Calculated properties

## AlIn$_4$Ca$_5$ (P4/mmm, #123)
r2SCAN meta-GGA results
unit cell volume: 277.7 Å³
number of formula units Z: 1

## InSbSe (Pnma, #62)
r²SCAN+rVV10 results
cell volume V (Z = 4): 376.4 Å³

## Re$_2$VNbBa$_2$O$_{14}$ (R3, #146)
r2SCAN meta-GGA results
cell volume V (hexagonal axes): 905.4 Å³
number of formula units Z: 3

## TiCs$_2$F$_4$Cl$_2$ (C2/m, #12)
HSE06 hybrid DFT results
cell volume V: 500.0 Å³
number of atoms in the cell: 18

## BeSn3RuF4 (P-43m)
r²SCAN+rVV10 results
cell volume (9 atoms): 149.3 Å³
volume per atom: 16.59 Å³

## Ni3Pd (Pmmn)
DFT (PBE) results
unit-cell volume: 96.90 Å³
number of atoms in the cell: 8

## Au$_2$SiO$_3$ (Cmcm, #63)
HSE06 hybrid DFT results
volume of the unit cell (24 atoms): 474.5 Å³

## Ge$_3$P$_4$ (Fd-3m, #227)
DFT (PBEsol) results
cell volume V: 1068 Å³
number of atoms in the cell: 56

## Co$_3$Mo$_3$Ge$_2$Si (P-6, #174)
PET-OMat-S (machine-learned potential) results
unit cell volume (Z = 1): 119.2 Å³

## PbZn$_3$Se$_4$ (Pm-3m, #221)
r2SCAN meta-GGA results
unit cell volume: 172.9 Å³
number of formula units Z: 1

## CaBa$_4$O$_5$ (I4/m, #87)
rigid-ion Morse (force field) results
unit cell volume: 385.5 Å³
number of formula units Z: 2

## Zr3O (P6322)
r2SCAN meta-GGA results
volume of the unit cell (8 atoms): 143.7 Å³
volume per atom: 17.96 Å³

## epsilon-V$_4$Ag$_2$O$_{11}$
r2SCAN meta-GGA results
cell volume V: 418.2 Å³
number of formula units Z: 2
volume per atom: 12.30 Å³

## WPI (P-6m2, #187)
PBE+D3(BJ) results
volume of the unit cell (Z = 2): 117.2 Å³

## β-Pd$_3$Mg
r2SCAN meta-GGA results
cell volume V: 60.71 Å³
number of atoms in the cell: 4
volume per atom: 15.18 Å³

## CsSr2Pb3F11 (Cm)
r2SCAN meta-GGA results
conventional cell volume: 643.6 Å³
number of atoms in the cell: 34
volume per atom: 18.93 Å³